Calculated properties

At the HSE level, a nearest-neighbor Ta_Hf–Sr_Hf pair in ordered Hf₀.₅Zr₀.₅O₂ (No. 7) (an ordered alloy) (remark: Sr_Hf–Ta_Hf(-6) can rearrange into a lower defect; some electrons of Sr_Hf–Ta_Hf(-6) may be the host's own; Sr_Hf–Ta_Hf(-6) may not be converged; some electrons of Ta_Hf(-4) may be the host's own) shows a binding energy Eb for (Sr_Hf–Ta_Hf) (q = -6) formed from Sr_Hf (q = -2) + Ta_Hf (q = -4) (energy released on pairing) of -0.72 eV.
According to r²SCAN, Sr on Hf's site next to Y on Hf's site in monoclinic HfO2 (P21/c) (remark: the host may rearrange around Sr_Hf–Y_Hf(-1); the host may rearrange around Sr_Hf(0)) has a binding energy Eb for (Sr_Hf–Y_Hf) (q = -1) formed from Sr_Hf (q = 0) + Y_Hf (q = -1) (energy released on pairing) of 0.43 eV.
At the HSE level, a nearest-neighbor P_Si–B_Si pair in low quartz (SiO₂) shows a binding energy Eb for (B_Si–P_Si) (q = +1) formed from B_Si (q = 0) + P_Si (q = +1) (energy released on pairing) of 0.20 eV and a binding energy Eb for (B_Si–P_Si) (q = 0) formed from B_Si (q = -1) + P_Si (q = +1) (energy released on pairing) of 1.35 eV.
According to PBE0, a nearest-neighbor Si_Al–Hf_Al pair in sapphire (Al₂O₃) (remark: Hf_Al–Si_Al(-4) can rearrange into a lower defect; some electrons of Hf_Al–Si_Al(-4) may be the host's own; some electrons of Si_Al(-3) may be the host's own) has a binding energy Eb for (Hf_Al–Si_Al) (q = -4) formed from Hf_Al (q = -1) + Si_Al (q = -3) (energy released on pairing) of 2.19 eV.
According to r²SCAN, a nearest-neighbor Gaᵢ–Zn_Ga pair in beta-Ga₂O₃ (No. 12) has a binding energy Eb for (Zn_Ga–Gaᵢ) (q = +2) formed from Zn_Ga (q = -1) + Gaᵢ (q = +3) (energy released on pairing) of 2.23 eV.
According to HSE, Ge on La's site next to Si on La's site in hexagonal La2O3 (P-3m1) (remark: some electrons of Ge_La–Si_La(-4) may be the host's own; Ge_La–Si_La(-4) may not be converged; the host may rearrange around Ge_La–Si_La(-4)) has a binding energy Eb for n-type limit, EF = Ec (energy released on pairing) of -0.50 eV.